First-principles data

RhPd2Pt2 (C2/m); r²SCAN (remark: metallic, and in good metals electrons carry most of the heat); ratio of bulk modulus to shear modulus 2.77; longitudinal sound velocity vL 4.56 km/s; sound velocity vT (shear mode) 2.25 km/s; average sound velocity 2.53 km/s; Debye temperature θD 306 K; amorphous limit of the lattice thermal conductivity 0.83 W/(m·K)
Ag2PSe4 (Cmcm); r²SCAN (remark: metallic, and in good metals electrons carry most of the heat); ratio of bulk modulus to shear modulus 3.52; longitudinal sound velocity vL 2.93 km/s; sound velocity vT (shear mode) 1.33 km/s; average sound velocity 1.50 km/s; Debye temperature θD 154 K; amorphous limit of the lattice thermal conductivity 0.37 W/(m·K)
YNi6Ga4 (P-6m2); r²SCAN (remark: metallic, and in good metals electrons carry most of the heat); ratio of bulk modulus to shear modulus 3.29; longitudinal sound velocity vL 5.15 km/s; sound velocity vT (shear mode) 2.40 km/s; average sound velocity 2.70 km/s; Debye temperature θD 337 K; amorphous limit of the lattice thermal conductivity 0.98 W/(m·K)
BiTiSe2 (C2/c); r²SCAN (remark: metallic, and in good metals electrons carry most of the heat); ratio of bulk modulus to shear modulus 3.22; longitudinal sound velocity vL 3.42 km/s; sound velocity vT (shear mode) 1.60 km/s; average sound velocity 1.80 km/s; Debye temperature θD 184 K; amorphous limit of the lattice thermal conductivity 0.43 W/(m·K)
Sc6Co2In (Immm); r²SCAN (remark: metallic, and in good metals electrons carry most of the heat); ratio of bulk modulus to shear modulus 1.85; longitudinal sound velocity vL 5.28 km/s; sound velocity vT (shear mode) 2.96 km/s; average sound velocity 3.29 km/s; Debye temperature θD 359 K; amorphous limit of the lattice thermal conductivity 0.84 W/(m·K)
Sc4Co2Ag (R-3m); r²SCAN (remark: metallic, and in good metals electrons carry most of the heat); ratio of bulk modulus to shear modulus 2.37; longitudinal sound velocity vL 4.79 km/s; sound velocity vT (shear mode) 2.49 km/s; average sound velocity 2.79 km/s; Debye temperature θD 314 K; amorphous limit of the lattice thermal conductivity 0.78 W/(m·K)
YCu4Ga6 (P-6m2); r²SCAN (remark: metallic, and in good metals electrons carry most of the heat); ratio of bulk modulus to shear modulus 3.72; longitudinal sound velocity vL 4.35 km/s; sound velocity vT (shear mode) 1.93 km/s; average sound velocity 2.18 km/s; Debye temperature θD 261 K; amorphous limit of the lattice thermal conductivity 0.74 W/(m·K)
Y2InAs (Cmcm); r2SCAN+rVV10 (remark: metallic, and in good metals electrons carry most of the heat); ratio of bulk modulus to shear modulus 1.94; longitudinal sound velocity vL 4.54 km/s; sound velocity vT (shear mode) 2.51 km/s; average sound velocity 2.79 km/s; Debye temperature θD 280 K; amorphous limit of the lattice thermal conductivity 0.60 W/(m·K)